First-principles data

Compound, Symmetry, Theory, Remark, Ratio of bulk modulus to shear modulus, Longitudinal acoustic velocity [km/s], Transverse elastic wave velocity vt [km/s], Average acoustic velocity [km/s], θ_Debye [K], Lower limit of lattice thermal conductivity [W/(m·K)]
C10H24BrN2NaO5, C2, r2SCAN+rVV10, -, 2.87, 4.18, 2.04, 2.29, 335, 1.1
CaAg2Te2, P-3m1, r2SCAN+rVV10, -, 3.05, 3.37, 1.61, 1.81, 179, 0.41
Sr₃Au₈Sn₃, No. 58, r2SCAN meta-GGA, "metallic, and in good metals electrons carry most of the heat", 3.18, 3.04, 1.43, 1.61, 168, 0.40
Ca₂Pd₄As₃, No. 119, r2SCAN meta-GGA, "metallic, and in good metals electrons carry most of the heat", 3.95, 4.38, 1.91, 2.15, 237, 0.62
Rh₂MoO₆, No. 136, r2SCAN meta-GGA, -, 3.69, 7.07, 3.15, 3.56, 481, 1.5
Ni₃Pt₃Al₂, No. 47, r2SCAN meta-GGA, "metallic, and in good metals electrons carry most of the heat", 2.13, 5.24, 2.82, 3.15, 398, 1.1
CuH, No. 186, r2SCAN meta-GGA, -, 3.24, 4.96, 2.32, 2.61, 391, 1.3
Tl3W2Cl9, P63/mmc, r2SCAN+U+rVV10, -, 4.08, 2.24, 0.96, 1.09, 109, 0.26